In the lab, CsCl (Pm-3m) shows an electronic permittivity of 2.6 (square of refractive index). Calculations on B2 CsCl with r2SCAN+rVV10 and r2SCAN yield a Raman scattering efficiency S of the strongest mode of 0 ×10⁻⁹ per cm per sr, a total Raman scattering efficiency of 0 ×10⁻⁹ per cm per sr and a mean optical dielectric constant of 2.77.